CuNi₃ (#123) / r2SCAN / electrons per atom (filled shells, Ni 3d) 8.8 / band centre from the Fermi level (filled shells, Ni 3d) -2.17 eV / electrons per atom (filled shells, Cu 3d) 9.8 / band centre from the Fermi level (filled shells, Cu 3d) -2.97 eV
ScZrSeS (R3m) / r2SCAN / electrons per atom (filled shells, S 3p) 4.6 / band centre from the Fermi level (filled shells, S 3p) -6.18 eV
RbK₂HoP₂O₈ (#164) / r2SCAN (remark: 4f moments left out) / net moment 0.00 μB per atom
AgCdGaTe3 (I-42d) / r2SCAN+rVV10 / volume 31.6 Å³ per atom
Sr3La3Sn4 (Amm2) / r2SCAN / nearest neighbours (Sn–Sn) 2.89 Å / nearest neighbours (Sr–Sn) 3.37 Å / nearest neighbours (La–Sn) 3.44 Å
Bi₂CuSe₄O₁₂ (#14) / r2SCAN / bulk modulus 35 GPa
Al₂Zn₂Sc (#139) / r2SCAN / states at the Fermi level 0.26 per eV per atom
copper selenophosphate (#121), point defect Hᵢ, under the most favorable growth conditions for the defect / r2SCAN with HSE06 band edges / formation energy with Fermi level in mid gap 1.71 eV